Task: estimate the r2SCAN+rVV10 result for Y₃Sb₂As [P3̄m1, No. 164].
Answer: volume-specific absorption cross-section σ_abs/V of a small sphere in H₂O (400–700 nm) 12 μm²/μm³ and volume-specific absorption cross-section σ_abs/V of a small sphere in H₂O (700–1350 nm) 4.8 μm²/μm³

Task: estimate the r2SCAN+rVV10 result for Ni₃PtTe₈ [C2/m, No. 12].
Answer: volume-specific absorption cross-section σ_abs/V of a small sphere in H₂O (400–700 nm) 19 μm²/μm³ and volume-specific absorption cross-section σ_abs/V of a small sphere in H₂O (700–1350 nm) 4.1 μm²/μm³